## MgHfAgZn (F4̄3m)
HSE06 results
lowest zone-center optical phonon frequency (negative if imaginary): 114.9 cm-1

## wulfenite (PbMoO₄), pressurized to 3 GPa
r2SCAN results
lowest zone-center optical phonon frequency (negative if imaginary): 70.79 cm-1
lattice thermal conductivity (κ_xx + κ_yy + κ_zz)/3 at 300 K: 2.148 W m⁻¹ K⁻¹
κ_lat ⊥ c at 300 K: 2.257 W m⁻¹ K⁻¹
c-axis phonon thermal conductivity κ_ph at T = 300 K: 1.929 W m⁻¹ K⁻¹
average lattice thermal conductivity of the isotopically pure crystal at 300 K: 2.154 W m⁻¹ K⁻¹
measured: PbMoO4 (I41/a) at ambient pressure: thermal conductivity 1.5 W/(m K) (same along a and c), thermal conductivity 1.5 W/(m K) (along c); PbMoO4 (scheelite, I41/a) at ambient pressure: thermal conductivity 1.5 W/(m K) (single crystal, 298 K)

## CaPb₂WO₆ (C2/m)
HSE06 results
lowest zone-center optical phonon frequency (negative if imaginary): -40.08 cm-1

## BaSr₂As₂ (P3̄m1)
PBEsol+D3 results
lowest zone-center optical phonon frequency (negative if imaginary): 80.54 cm-1

## TiNbMn₂ (P4/mmm)
SevenNet-0 (machine-learned potential) results
lowest zone-center optical phonon frequency (negative if imaginary): 88.16 cm-1

## Sr₂MnO₃ (Immm)
HSE06 results
lowest zone-center optical phonon frequency (negative if imaginary): 120.9 cm-1

## AgZr4InC2 (P-6m2)
PBEsol results
lowest zone-center optical phonon frequency (negative if imaginary): 49.84 cm-1
phonon-limited in-plane resistivity ρ_ab at 300 K: 36.08 uOhm cm
phonon-limited resistivity along the c axis at 300 K: 301.3 uOhm cm
electron-phonon mass enhancement parameter λ: 0.758
electron mean free path λ (300 K): 4.085 nm

## Tl₄AgBr₃I₂ (C2/m)
PBEsol results
lowest zone-center optical phonon frequency (negative if imaginary): 18.92 cm-1
direction-averaged optical dielectric constant: 6.213
long-wavelength index of refraction (isotropic average): 2.493

## AgCuZnAl (F4̄3m)
HSE06 results
lowest zone-center optical phonon frequency (negative if imaginary): 112.0 cm-1

## AlPSiS (P3m1)
r2SCAN+D3(BJ) results
lowest zone-center optical phonon frequency (negative if imaginary): 98.71 cm-1

## Lu₂Pt₂Al (Immm)
r2SCAN results
lowest zone-center optical phonon frequency (negative if imaginary): 85.15 cm-1

## CaLa₂Ga₃ (P4/mmm), ε_[001] = -2.4%, uniaxial
HSE06 results
lowest zone-center optical phonon frequency (negative if imaginary): 54.92 cm-1

## MoCo₃ (Pm3̄m)
LDA results
lowest zone-center optical phonon frequency (negative if imaginary): 177.5 cm-1

## Ti₂ZnN MAX phase, under biaxial strain of -1% in the (0001) plane
r2SCAN results
lowest zone-center optical phonon frequency (negative if imaginary): 85.20 cm-1

## Ba2Cu3AgO4 (C2/m), at 1.5 GPa
r2SCAN results
lowest zone-center optical phonon frequency (negative if imaginary): 24.71 cm-1

## CdSiBr₆ (R3̄)
PET-MAD-S 1.6 (machine-learned potential) results
lowest zone-center optical phonon frequency (negative if imaginary): 47.35 cm-1